{"compound": "Mo2WB6", "space_group": "No. 166", "method": "PET-MAD-S 1.6 (machine-learned potential)", "volume [Å³/atom]": 8.8}
{"compound": "V2MnRh3", "space_group": "No. 65", "method": "r2SCAN", "site moments (V) [μB]": -1.22, "site moments (Mn) [μB]": 3.62}
{"compound": "Y6PdBr10", "space_group": "No. 2", "system": "at 600 K", "method": "r2SCAN+rVV10", "lattice thermal conductivity within one 100 nm grain (a) [W/(m K)]": 0.51, "lattice thermal conductivity within one 100 nm grain (b) [W/(m K)]": 0.46, "lattice thermal conductivity within one 100 nm grain (c) [W/(m K)]": 0.43}
{"compound": "IrI3 (iridium(III) iodide)", "space_group": "No. 148", "method": "r2SCAN+rVV10", "volume [Å³/atom]": 32.8}
{"compound": "Na2Ti3O7 (sodium trititanate)", "space_group": "No. 11", "method": "r2SCAN", "mean electron effective mass [m_e]": 3.80}
{"compound": "K5UBr8", "space_group": "No. 82", "method": "HSE06", "calculated least direct gap [eV]": 3.51}
{"compound": "delta-yttrium dihydride", "space_group": "No. 225", "method": "LAK", "formation energy [eV/atom]": -0.77, "experimental value": "formation enthalpy = -226 kJ/mol"}
{"compound": "Rh2CoPb", "space_group": "I4/mmm", "method": "r2SCAN", "remark": "doubtful: it relaxed to a cell whose proportions differ from the given one's by over 8%", "longitudinal speed of sound in a polycrystal [km/s]": 4.293, "transverse speed of sound in a polycrystal [km/s]": 1.871, "elastic Debye temperature [K]": 252.8}
{"compound": "rutile iridium dioxide", "system": "dilute N_O center", "method": "r2SCAN", "remark": "with a chemical potential of -1.42 eV for the replaced atom", "heat of solution from its element [eV]": 0.50}
{"compound": "(130)-oriented YNi4Si surface", "space_group": "No. 65", "system": "no spin", "method": "r2SCAN", "work function [eV]": 4.25}
{"compound": "alpha-Zn2V2O7", "space_group": "C2/c", "system": "neutral O vacancy, site 8f at 0.22 0.42 0.11, O-rich", "method": "r2SCAN", "formation energy [eV]": 4.05}
{"compound": "Co3GaGe2", "space_group": "No. 191", "method": "r2SCAN", "elastic constant (C11) [GPa]": 266, "elastic constant (C12) [GPa]": 99.3, "elastic constant (C13) [GPa]": 64.7, "elastic constant (C33) [GPa]": 321, "elastic constant (C44) [GPa]": 82.2}